Computed values

Q: What does r²SCAN+rVV10 give for La8As3P3N (R-3m)?
A: The ΔEf is -1.61 eV per atom.

Q: What does DFT (r2SCAN) give for Ti2Si (P63/mmc)?
A: The ΔEf is -0.66 eV per atom.

Q: What does rev-vdW-DF2 give for Mo6BiTe6I (R-3)?
A: The ΔEf is -0.16 eV per atom.

Q: What does r²SCAN+rVV10 give for Bi3Ag (R-3m)?
A: The ΔEf is 0.13 eV per atom.

Q: What does DFT (PBEsol) give for HfBa2Se4 (I4/mmm)?
A: The ΔEf is -1.76 eV per atom.

Task: estimate the HSE06+D3 result for Sb4SiS7 (P-3m1).
Answer: ΔEf -0.17 eV per atom

Task: estimate the DFT (r2SCAN) result for Ir2NiSn (P4/mmm).
Answer: ΔEf -0.02 eV per atom

Q: What does DFT (PBEsol) give for GaNi2S3 (Cc)?
A: The ΔEf is -0.50 eV per atom.

Task: estimate the DFT (r2SCAN) result for CuNi3Co3 (P63/m).
Answer: ΔEf 0.06 eV per atom

Task: estimate the DFT (r2SCAN) result for TiPt5Mg3Sr3O18 (P312).
Answer: ΔEf -1.91 eV per atom

Q: What does vdW-DF-cx give for NbTi4Te4 (I4/m)?
A: The ΔEf is -0.72 eV per atom.

Task: estimate the DFT (r2SCAN) result for Zr3Mg (P4/mmm).
Answer: ΔEf 0.02 eV per atom